[r2SCAN+rVV10] triclinic KBa2NbS4F2 (P-1): unit cell volume (20 atoms) = 542.0 Å³, volume per atom = 27.10 Å³